Compound & Space group & Case & Functional & Remark & Energy difference ΔE relative to the calculation started from ferromagnetic (FM) order [meV per Co atom] \\
\hline
Pt7Co & Fm-3m, #225 & spins alternating (001) planes & r²SCAN & doubtful & 170.5 \\